calcium gallium sulfide (CaGa2S4) (Fddd), missing S atom, 32h position, fractional coordinates 0.0, 0.25, 0.67 | r²SCAN with HSE06 band edges (remark: further charges may be stable) | zero phonon line (hole capture at charge +1) 2.02 eV | relaxation energy (hole capture at charge +1) 1.56 eV | mean phonon energy (hole capture at charge +1) 19 meV | lower bound on the Huang Rhys factor (hole capture at charge +1) 82.6 | classical barrier to nonradiative capture (hole capture at charge +1) 0.03 eV
PtSn3S8 (P2/m) | HSE06+D3 | calculated band gap 2.03 eV
CuCo4GaSe8 (F-43m) | HSE | calculated least direct gap 1.50 eV
Rb2LiCdF6 (Fm-3m), neutral F self-interstitial, cell size N_atoms = 40 | mBEEF (remark: doubtful: the average over energy may be far from the value at the Fermi level itself, and can even change the other way) | density of states within about 0.4 eV of the Fermi level 0.465 states/eV per atom
RbFeCl3 (C2/c) | r²SCAN+U | shear modulus 4.2 GPa | Young's modulus 11.8 GPa | Poisson ratio 0.39 | density 3.13 g/cm³ | hydrostatic bulk modulus 17.5 GPa | universal anisotropy index 11
K2TlUCl6 (C2/m) | r²SCAN+U | magnetisation 0.10 T
La3Fe2Ge2N3 (I4/mmm) | r²SCAN+SOC | orbital moments (spins along c, Fe) 0.056 μB
Zr2IrAl (P21/m) | r²SCAN | volume 19.1 Å³/atom
Ru4IrNiAl4 (P4mm) | GGA-PBEsol | elastic constant C33 312.5 GPa | elastic constant C44 150.4 GPa | Poisson's ratio (Hill average) 0.293 | longitudinal speed of sound in a polycrystal 6.238 km/s | transverse speed of sound in a polycrystal 3.372 km/s | elastic Debye temperature 476.7 K
C12H11NO2S (P-1) | r²SCAN+rVV10 shifted to the HSE06 gap | refractive index at long wavelengths 1.87 | electronic permittivity 3.50 | refractive index at 589 nm 1.98 | birefringence at long wavelengths 0.648 | birefringence at 589 nm 0.807 | Abbe number 8.8
Cs2PbIBrCl2 (I4mm) | HSE | calculated band gap 3.18 eV
MoP2O6(P2O7) (P212121) | r²SCAN | mean Bader basin volume (Mo) 8.4 Å³ | mean Bader basin volume (P) 3.0 Å³ | mean Bader basin volume (O) 16.1 Å³
antiperovskite La3SnC | r²SCAN | unscreened plasma energy of free electrons 2.99 eV | lowest plasmon 7.09 eV | sunlight absorbed by an opaque piece 54 % | daylight through a 10 nm film 31 % | mean interband ε2 from 800 to 2500 nm 18
Ba2PdS3 (Immm) | HSE | calculated band gap 0.41 eV
Ti3NbZn2 (P4/mmm) | r²SCAN | interband ε2 (0.5 eV) 73 | interband ε2 (0.75 eV) 65 | interband ε2 (1 eV) 42 | interband ε2 (1.25 eV) 35 | interband ε2 (1.5 eV) 25 | interband ε2 (2 eV) 23
Ba2Pd5P (I4mm) | r²SCAN | formation energy -0.71 eV/atom
zinc metavanadate (ZnV2O6) (Pbcn), substitutional Cl impurity at the O site, Wyckoff position 8d at (0.08, 0.12, 0.6) | r²SCAN with HSE06 band edges | emission width at 300 K (hole capture at charge 0) 0.53 eV
CoTaO4 (I41md) | r²SCAN+U | bulk modulus 226 GPa
ordered Hg0.25Cd0.75Te (P-4m2) | HSE06+SOC | undoped Seebeck coefficient (600 K) -498 μV/K | undoped Seebeck coefficient (900 K) -330 μV/K
CdGaON (Pca21) | r²SCAN | mean on site force constant (Cd) 143 N/m | mean on site force constant (Ga) 301 N/m | mean on site force constant (O) 167 N/m | mean on site force constant (N) 292 N/m
BeCdSi2As4 (I-4), conduction electrons | HSE06+SOC | highest power factor over relaxation time (300 K) 16 ×10¹⁰ W/(m K² s) | highest power factor over relaxation time (600 K) 54 ×10¹⁰ W/(m K² s) | highest power factor over relaxation time (900 K) 99 ×10¹⁰ W/(m K² s)
cubic NaCl(100)/cubic SrSe(100) | r²SCAN+rVV10 with HSE06 band edges | valence offset (film less substrate) -3.11 eV | conduction offset (film less substrate) 0.638 eV
AlAgCu4 (F-43m) | LDA | volume 12.6 Å³/atom
P4/mmm MnAl(001) on Pa-3 RuTe2(100) | r²SCAN+rVV10 | shortest distance across 2.57 Å | interface dipole -0.77 eV
SrVSi2O6 (C2/c), T/K = 600 | r²SCAN+U | median free path (heat carriers) 9.2 nm | median speed (heat carriers) 3.2 km/s | median lifetime (heat carriers) 3.0 ps
Au2Al2SeS3 (C2) | GGA-PBEsol | lowest optical phonon at the zone centre (negative if imaginary) 32.71 cm⁻¹ | mean electronic relative permittivity 8.080 | long-wavelength refractive index (mean over directions) 2.842
In8IrO8 (Fm-3m) | r²SCAN | absorption of a small sphere in water (400 to 700 nm) 6.5 μm²/μm³ | absorption of a small sphere in water (700 to 1350 nm) 6.2 μm²/μm³
SrV2O4 (C2221) | r²SCAN+U | density 5.33 g/cm³ | energy above competing phases 27 meV/atom
ordered Hf0.5Ti0.5O2 (P1), neutral missing Hf atom, lattice site 1a (0 0 0), μ_Hf at the Hf-rich limit | r²SCAN | change of net moment 0.0 μB
MgRuCuGa (Pmmm), 99Ru Mössbauer spectrum | r²SCAN | isomer shift against Ru metal (Ru) -0.59 mm/s | quadrupole coupling (Ru) -0.11 mm/s | field gradient Vzz (Ru) -1.45 ×10²¹ V/m² | field gradient's asymmetry (Ru) 0.80
CaPdZnSi2 (I-4m2) | r²SCAN | unscreened plasma energy of free electrons 5.24 eV | least unscreened plasma energy over polarisations 5.11 eV | lowest plasmon 15.30 eV | sunlight absorbed by an opaque piece 47 % | daylight through a 10 nm film 38 % | width of hyperbolic range 0.00 eV
barium nickel tetrafluoride (BaNiF4) (Cmc21) | r²SCAN+U (remark: without LO-TO splitting) | highest zone-center phonon 503 cm-1